Calculated properties

Formula & Symmetry & Functional & Result \\
\hline
RbVO9S2 & No. 19 & DFT (r2SCAN) & d_NN(S–O) 1.43 Å; d_NN(V–O) 1.55 Å; d_NN(Rb–O) 2.77 Å \\
NbZnF6 & No. 12 & DFT (r2SCAN) & d_NN(Nb–F) 1.97 Å; d_NN(Zn–F) 2.00 Å \\
Cu3Fe4CmO12 & No. 204 & r²SCAN+U & d_NN(Cu–O) 1.87 Å; d_NN(Fe–O) 2.00 Å; shortest Cm–O bond length 2.60 Å \\
ZnCeAsO & No. 129 & DFT (r2SCAN) & d_NN(Ce–O) 2.36 Å; d_NN(Zn–As) 2.55 Å \\
Ga3Ir2Ti3 & No. 189 & DFT (r2SCAN) & d_NN(Ti–Ir) 2.60 Å; d_NN(Ir–Ga) 2.75 Å \\
MnRh2Zn & Fm-3m & DFT (r2SCAN) & d_NN(Mn–Rh) 2.60 Å; d_NN(Rh–Zn) 2.60 Å \\
LaCa3Te4 & No. 65 & r²SCAN+rVV10 & d_NN(Ca–Te) 3.14 Å; d_NN(La–Te) 3.22 Å \\
MgMn2Ge4O12 & C2 & r²SCAN+U & d_NN(Ge–O) 1.71 Å; d_NN(Mn–O) 1.87 Å; d_NN(Mg–O) 2.07 Å \\
Pb3Tl2I8 & No. 12 & r²SCAN+rVV10 & d_NN(Pb–I) 3.14 Å; d_NN(Tl–I) 3.46 Å \\
LaNi2PN & Cmcm & DFT (r2SCAN) & d_NN(Ni–N) 2.01 Å; d_NN(Ni–P) 2.31 Å; d_NN(La–N) 2.52 Å \\
ordered Mg0.625Zn0.375 & No. 139 & DFT (r2SCAN) & d_NN(Mg–Zn) 2.81 Å; nearest-neighbour Mg–Mg distance 3.03 Å \\
Co2MgCsBr8 & No. 2 & r²SCAN+U+rVV10 & d_NN(Co–Br) 2.37 Å; d_NN(Mg–Br) 2.66 Å; d_NN(Cs–Br) 3.77 Å \\